Calculated properties

1. ZrTi2SSe5 (P3m1): TM (remark: doubtful: it includes the strain energy of another functional's geometry) ΔEf -1.27 eV per atom
2. Cu2 Hf2 O5 (C2/m): r²SCAN ΔEf -2.58 eV per atom
3. hexagonal La2O3 (P-3m1): r²SCAN ΔEf -3.68 eV per atom; vs measured: formation enthalpy = -428.7 kcal/mol (hexagonal, 298.15 K)
4. Ba1 O8 Si2 U1 (Cmcm): r²SCAN ΔEf -3.23 eV per atom
5. ZnHfN2 (R-3m): r²SCAN ΔEf -1.07 eV per atom
6. Ag1 In2 La3 Te8 (I-42d): r²SCAN ΔEf -1.13 eV per atom
7. N3 Sc4 (R-3m): r²SCAN ΔEf -1.88 eV per atom
8. Sr2BaBN3 (P4/mmm): BEEF-vdW ΔEf -0.90 eV per atom
9. Ge3 Mg1 Rh4 Sr2 (P-4m2): r²SCAN ΔEf -0.74 eV per atom
10. ramsdellite TiO2 (Pnma): r²SCAN ΔEf -3.27 eV per atom; vs measured: TiO2 (phase not stated): formation enthalpy = -944 kJ/mol (298 K)
11. face-centered cubic Au: r2SCAN+rVV10 ΔEf 0.00 eV per atom
12. Ca2 La4 N6 Ni3 (I4mm): r²SCAN ΔEf -1.11 eV per atom